compound & space group & theory & result \\
\hline
tetragonal CaLa & P4/mmm, No. 123 & PBEsol & cell volume V 74.11 Å³; number of formula units Z 1 \\
tetragonal Ba$_{2}$Al$_{2}$Se$_{5}$ & I$\bar{4}$2m, No. 121 & r2SCAN & volume of the unit cell (Z = 2) 552.1 Å³ \\
orthorhombic RbC & Immm, No. 71 & PBEsol & cell volume (Z = 4) 235.1 Å³ \\
trigonal Li$_{3}$BeTeBr$_{3}$ & P3m1, No. 156 & r2SCAN & unit cell volume 194.8 Å³; number of atoms in the cell 8; volume per atom 24.35 Å³ \\